DFT results

CH5NO2 (Pc, No. 7), at 2 GPa; HSE06+D3(BJ); lowest optical phonon at the zone centre (negative if imaginary) 58.03 cm⁻¹
intermetallic LaPdGaAl2 (Imm2, No. 44); PBEsol; lowest optical phonon at the zone centre (negative if imaginary) 75.59 cm⁻¹; electron-phonon coupling constant λ 0.460; electrons' mean free path at 300 K 5.974 nm
InAl4P5 (I-4); PET-OMAD-S (machine-learned potential); lowest optical phonon at the zone centre (negative if imaginary) 100.7 cm⁻¹; mean lattice thermal conductivity at 300 K 21.59 W/(m K); lattice thermal conductivity across the c axis at 300 K 22.39 W/(m K); lattice thermal conductivity along the c axis at 300 K 19.99 W/(m K); mean lattice thermal conductivity at 300 K with a single isotope of each element 21.62 W/(m K)
PdIn2 (I4/mcm); r²SCAN; lowest optical phonon at the zone centre (negative if imaginary) 73.43 cm⁻¹
BaCaAg2P2 (barium calcium silver phosphide) (P-3m1, No. 164); PET-MAD-S 1.6 (machine-learned potential); lowest optical phonon at the zone centre (negative if imaginary) 76.49 cm⁻¹; mean lattice thermal conductivity at 300 K 2.456 W/(m K); lattice thermal conductivity across the c axis at 300 K 2.760 W/(m K); lattice thermal conductivity along the c axis at 300 K 1.849 W/(m K); mean lattice thermal conductivity at 300 K with a single isotope of each element 2.470 W/(m K)
Nb (Fddd), at 9 GPa; MEAM (force field) (remark: doubtful: it relaxed to a cell whose proportions differ from the given one's by over 8%); lowest optical phonon at the zone centre (negative if imaginary) 80.36 cm⁻¹
CaF2-type NiSi2, under biaxial strain of -1% in the (001) plane; MACE-MPA-0 (machine-learned potential); lowest optical phonon at the zone centre (negative if imaginary) 261.0 cm⁻¹
SrSnHgO2I2 (Cm, No. 8); r²SCAN; lowest optical phonon at the zone centre (negative if imaginary) -43.79 cm⁻¹; mean electronic relative permittivity 5.327; long-wavelength refractive index (mean over directions) 2.308
Ca2PtGaO6 (calcium platinum gallium oxide) (R-3, No. 148); HSE06; lowest optical phonon at the zone centre (negative if imaginary) 61.27 cm⁻¹
RbSnAs (R3m); MACE-MPA-0 (machine-learned potential); lowest optical phonon at the zone centre (negative if imaginary) 58.23 cm⁻¹
Hf2SnN (hafnium tin nitride) (R-3m, No. 166), in the unit cell of Ti2SnN; r²SCAN; lowest optical phonon at the zone centre (negative if imaginary) 119.5 cm⁻¹
intermetallic Co2Fe3 (C2/m, No. 12), +2.4% (001) biaxial strain, out-of-plane dimension fixed; PET-OMat-S (machine-learned potential); lowest optical phonon at the zone centre (negative if imaginary) 142.1 cm⁻¹
CuCN (P6mm); optB88-vdW (remark: doubtful: it relaxed to a cell whose proportions differ from the given one's by over 8%); lowest optical phonon at the zone centre (negative if imaginary) 199.6 cm⁻¹
Al2In2N2PAs (Pmm2, No. 25); r²SCAN; lowest optical phonon at the zone centre (negative if imaginary) 87.33 cm⁻¹
Bi4S3SeTe2 (R3m, No. 160); PET-MAD-S 1.6+D3(BJ) (machine-learned potential); lowest optical phonon at the zone centre (negative if imaginary) 17.14 cm⁻¹
BaRh2GaAs (barium rhodium gallium arsenide) (I4mm, No. 107), under biaxial strain of +0.5% in the (100) plane; r²SCAN; lowest optical phonon at the zone centre (negative if imaginary) 86.74 cm⁻¹